LaZnFeTiO₆ [Pc]
functional: r2SCAN+U
n-type DOS effective mass: 18 mₑ
effective density of states for electrons at T = 300 K: 1.9e+21 cm⁻³
energy separation to the next conduction band of the same spin: 0.00 eV
effective mass of holes: 9.0 mₑ
density-of-states mass md* for holes: 8.4 mₑ
hole effective density of states (Nv) at 300 K: 6.1e+20 cm⁻³

ZnAl₄O₇ (zinc aluminum oxide) [C2/c]
functional: r2SCAN
n-type DOS effective mass: 0.42 mₑ
effective density of states for electrons at T = 300 K: 6.7e+18 cm⁻³
energy separation to the next conduction band: 2.77 eV
effective mass of holes: 12 mₑ
density-of-states mass md* for holes: 18 mₑ
hole effective density of states (Nv) at 300 K: 2e+21 cm⁻³

Na2MgZnF6 [P21/c]
functional: r2SCAN
n-type DOS effective mass: 0.55 mₑ
effective density of states for electrons at T = 300 K: 1e+19 cm⁻³
energy separation to the next conduction band: 2.20 eV
effective mass of holes: 25 mₑ
density-of-states mass md* for holes: 28 mₑ
hole effective density of states (Nv) at 300 K: 3.7e+21 cm⁻³

La6IrO12 [R-3]
functional: r2SCAN
n-type DOS effective mass: 16 mₑ
effective density of states for electrons at T = 300 K: 1.6e+21 cm⁻³
energy separation to the next conduction band of the same spin: 0.00 eV
effective mass of holes: 17 mₑ
density-of-states mass md* for holes: 16 mₑ
hole effective density of states (Nv) at 300 K: 1.6e+21 cm⁻³

C₁₀H₈N₆ [P2₁]
functional: r2SCAN+rVV10
n-type DOS effective mass: 2.7 mₑ
effective density of states for electrons at T = 300 K: 1.1e+20 cm⁻³
energy separation to the next conduction band: 0.02 eV
effective mass of holes: 7.1 mₑ
density-of-states mass md* for holes: 8.6 mₑ
hole effective density of states (Nv) at 300 K: 6.3e+20 cm⁻³

Nd2Cu2O5 [Pbam]
functional: r2SCAN
n-type DOS effective mass: 2.4 mₑ
effective density of states for electrons at T = 300 K: 9.6e+19 cm⁻³
energy separation to the next conduction band of the same spin: 0.00 eV
effective mass of holes: 2.2 mₑ
density-of-states mass md* for holes: 7.7 mₑ
hole effective density of states (Nv) at 300 K: 5.4e+20 cm⁻³

SrHgRuO5 [P63/m]
functional: r2SCAN
n-type DOS effective mass: 14 mₑ
effective density of states for electrons at T = 300 K: 1.3e+21 cm⁻³
energy separation to the next conduction band of the same spin: 0.00 eV
density-of-states mass md* for holes: 12 mₑ
hole effective density of states (Nv) at 300 K: 9.9e+20 cm⁻³
energy separation to the next valence band of the same spin: 0.00 eV

C₁₈H₁₆N₄Pt [C2/c]
functional: r2SCAN+rVV10
n-type DOS effective mass: 6.6 mₑ
effective density of states for electrons at T = 300 K: 4.2e+20 cm⁻³
energy separation to the next conduction band: 0.00 eV
effective mass of holes: 3.8 mₑ
density-of-states mass md* for holes: 6.6 mₑ
hole effective density of states (Nv) at 300 K: 4.3e+20 cm⁻³

RbKHgO₂ (rubidium potassium mercury oxide) [I4mm]
functional: r2SCAN
n-type DOS effective mass: 3.2 mₑ
effective density of states for electrons at T = 300 K: 1.5e+20 cm⁻³
energy separation to the next conduction band: 1.72 eV
effective mass of holes: 3.8 mₑ
density-of-states mass md* for holes: 7.0 mₑ
hole effective density of states (Nv) at 300 K: 4.6e+20 cm⁻³

Li₄CrSbPo₂O₁₂ [P1]
functional: r2SCAN
n-type DOS effective mass: 7.1 mₑ
effective density of states for electrons at T = 300 K: 4.8e+20 cm⁻³
energy separation to the next conduction band of the same spin: 0.86 eV
effective mass of holes: 6.4 mₑ
density-of-states mass md* for holes: 6.7 mₑ
hole effective density of states (Nv) at 300 K: 4.4e+20 cm⁻³

ytterbium dioxide [C2/m]
functional: r2SCAN
n-type DOS effective mass: 16 mₑ
effective density of states for electrons at T = 300 K: 1.7e+21 cm⁻³
energy separation to the next conduction band of the same spin: 0.00 eV
effective mass of holes: 13 mₑ
density-of-states mass md* for holes: 8.7 mₑ
hole effective density of states (Nv) at 300 K: 6.5e+20 cm⁻³

K₃Pb₂NbS₆ (potassium lead niobium sulfide) [C2/m]
functional: r2SCAN+rVV10
n-type DOS effective mass: 8.9 mₑ
effective density of states for electrons at T = 300 K: 6.6e+20 cm⁻³
energy separation to the next conduction band: 0.00 eV
effective mass of holes: 0.35 mₑ
density-of-states mass md* for holes: 2.3 mₑ
hole effective density of states (Nv) at 300 K: 9e+19 cm⁻³

Ti₂Ni₂GaSb (titanium nickel gallium antimonide) [I-42d]
functional: r2SCAN
n-type DOS effective mass: 1.6 mₑ
effective density of states for electrons at T = 300 K: 5.3e+19 cm⁻³
energy separation to the next conduction band: 0.00 eV
effective mass of holes: 1.5 mₑ
density-of-states mass md* for holes: 5.8 mₑ
hole effective density of states (Nv) at 300 K: 3.5e+20 cm⁻³

Y2FeAlO6 [P21/c]
functional: r2SCAN+U
n-type DOS effective mass: 10 mₑ
effective density of states for electrons at T = 300 K: 8.1e+20 cm⁻³
energy separation to the next conduction band of the same spin: 0.00 eV
effective mass of holes: 13 mₑ
density-of-states mass md* for holes: 11 mₑ
hole effective density of states (Nv) at 300 K: 9.5e+20 cm⁻³

SmBiW₂O₉ (samarium bismuth tungsten oxide) [Pnma]
functional: r2SCAN
n-type DOS effective mass: 2.2 mₑ
effective density of states for electrons at T = 300 K: 8e+19 cm⁻³
energy separation to the next conduction band: 0.00 eV
effective mass of holes: 4.7 mₑ
density-of-states mass md* for holes: 7.4 mₑ
hole effective density of states (Nv) at 300 K: 5e+20 cm⁻³

RbK₂GeF₈ [P2/m]
functional: r2SCAN
n-type DOS effective mass: 21 mₑ
effective density of states for electrons at T = 300 K: 2.3e+21 cm⁻³
energy separation to the next conduction band of the same spin: 4.40 eV
density-of-states mass md* for holes: 24 mₑ
hole effective density of states (Nv) at 300 K: 2.9e+21 cm⁻³
energy separation to the next valence band of the same spin: 0.05 eV

NaMn(SO₄)₂ [P-1]
functional: r2SCAN+U
n-type DOS effective mass: 9.1 mₑ
effective density of states for electrons at T = 300 K: 6.8e+20 cm⁻³
energy separation to the next conduction band of the same spin: 4.87 eV
energy distance to the bottom of the conduction band of opposite spin: 2.12 eV
effective mass of holes: 2.2 mₑ
density-of-states mass md* for holes: 1.7 mₑ

Tl₂TiO₃ (thallium titanium oxide) [Pnma]
functional: r2SCAN
n-type DOS effective mass: 0.45 mₑ
effective density of states for electrons at T = 300 K: 7.7e+18 cm⁻³
energy separation to the next conduction band: 0.68 eV
effective mass of holes: 3.3 mₑ
density-of-states mass md* for holes: 8.6 mₑ
hole effective density of states (Nv) at 300 K: 6.3e+20 cm⁻³

C₈H₁₀ClNO₃ [P-1]
functional: r2SCAN+rVV10
n-type DOS effective mass: 7.3 mₑ
effective density of states for electrons at T = 300 K: 4.9e+20 cm⁻³
energy separation to the next conduction band: 0.12 eV
effective mass of holes: 31 mₑ
density-of-states mass md* for holes: 20 mₑ
hole effective density of states (Nv) at 300 K: 2.2e+21 cm⁻³

TlCaMnBr5 [C2/c]
functional: r2SCAN+U+rVV10
n-type DOS effective mass: 2.5 mₑ
effective density of states for electrons at T = 300 K: 1e+20 cm⁻³
energy separation to the next conduction band of the same spin: 0.14 eV
effective mass of holes: 5.0 mₑ
density-of-states mass md* for holes: 6.3 mₑ
hole effective density of states (Nv) at 300 K: 4e+20 cm⁻³

CaRuF₆ (calcium ruthenium fluoride) [C2/m]
functional: r2SCAN+rVV10
n-type DOS effective mass: 28 mₑ
effective density of states for electrons at T = 300 K: 3.7e+21 cm⁻³
energy separation to the next conduction band of the same spin: 0.03 eV
effective mass of holes: 18 mₑ
in-plane hole effective mass: 13 mₑ
density-of-states mass md* for holes: 21 mₑ

La₄FeGa₃O₁₂ (lanthanum iron gallium oxide) [P-1]
functional: r2SCAN+U
n-type DOS effective mass: 16 mₑ
effective density of states for electrons at T = 300 K: 1.6e+21 cm⁻³
energy separation to the next conduction band of the same spin: 0.01 eV
effective mass of holes: 2.8 mₑ
density-of-states mass md* for holes: 4.8 mₑ
hole effective density of states (Nv) at 300 K: 2.7e+20 cm⁻³

zinc monoselenide [R3m]
functional: r2SCAN
n-type DOS effective mass: 0.13 mₑ
effective density of states for electrons at T = 300 K: 1.2e+18 cm⁻³
energy separation to the next conduction band: 0.95 eV
effective mass of holes: 0.87 mₑ
density-of-states mass md* for holes: 1.6 mₑ
hole effective density of states (Nv) at 300 K: 4.9e+19 cm⁻³
observed: ZnSe (phase not stated): hole mass 0.6 m_e (300 K, zincblende and wurtzite not distinguished)

C22H24N2NiO8 [P-1]
functional: r2SCAN+rVV10
n-type DOS effective mass: 2.8 mₑ
effective density of states for electrons at T = 300 K: 1.2e+20 cm⁻³
energy separation to the next conduction band of the same spin: 0.13 eV
energy distance to the bottom of the conduction band of opposite spin: 0.02 eV
effective mass of holes: 36 mₑ
density-of-states mass md* for holes: 9.2 mₑ

Rb₄SrCl₆ (rubidium strontium chloride) [R-3c]
functional: r2SCAN+rVV10
n-type DOS effective mass: 0.44 mₑ
effective density of states for electrons at T = 300 K: 7.3e+18 cm⁻³
energy separation to the next conduction band: 1.19 eV
effective mass of holes: 19 mₑ
density-of-states mass md* for holes: 21 mₑ
hole effective density of states (Nv) at 300 K: 2.5e+21 cm⁻³

Sr₃Ga₂(SeO₃)₆ [R-3c]
functional: r2SCAN
n-type DOS effective mass: 2.5 mₑ
effective density of states for electrons at T = 300 K: 1e+20 cm⁻³
energy separation to the next conduction band: 0.00 eV
effective mass of holes: 17 mₑ
density-of-states mass md* for holes: 14 mₑ
hole effective density of states (Nv) at 300 K: 1.3e+21 cm⁻³

SrCa₂Se₃ (strontium calcium selenide) [Immm]
functional: r2SCAN+rVV10
n-type DOS effective mass: 1.0 mₑ
effective density of states for electrons at T = 300 K: 2.5e+19 cm⁻³
energy separation to the next conduction band: 0.64 eV
effective mass of holes: 0.77 mₑ
density-of-states mass md* for holes: 1.3 mₑ
hole effective density of states (Nv) at 300 K: 3.6e+19 cm⁻³

CdScInCl₆ (cadmium scandium indium chloride) [P312]
functional: r2SCAN+rVV10
n-type DOS effective mass: 4.0 mₑ
effective density of states for electrons at T = 300 K: 2e+20 cm⁻³
energy separation to the next conduction band: 0.17 eV
effective mass of holes: 1.1 mₑ
density-of-states mass md* for holes: 1.4 mₑ
hole effective density of states (Nv) at 300 K: 4.2e+19 cm⁻³

RbMnF₄·H₂O [C2/c]
functional: r2SCAN+U
n-type DOS effective mass: 6.5 mₑ
effective density of states for electrons at T = 300 K: 4.2e+20 cm⁻³
energy separation to the next conduction band of the same spin: 0.00 eV
energy distance to the bottom of the conduction band of opposite spin: 0.04 eV
effective mass of holes: 27 mₑ
density-of-states mass md* for holes: 14 mₑ

Ba₃Al₃As₅ (barium aluminum arsenide) [R-3c]
functional: r2SCAN+rVV10
n-type DOS effective mass: 5.4 mₑ
effective density of states for electrons at T = 300 K: 3.2e+20 cm⁻³
energy separation to the next conduction band: 0.00 eV
effective mass of holes: 1.6 mₑ
density-of-states mass md* for holes: 2.9 mₑ
hole effective density of states (Nv) at 300 K: 1.3e+20 cm⁻³

Cs₂NaAsS₄ [C2/m]
functional: r2SCAN+rVV10
n-type DOS effective mass: 2.0 mₑ
effective density of states for electrons at T = 300 K: 7e+19 cm⁻³
energy separation to the next conduction band: 0.01 eV
effective mass of holes: 1.9 mₑ
density-of-states mass md* for holes: 3.4 mₑ
hole effective density of states (Nv) at 300 K: 1.6e+20 cm⁻³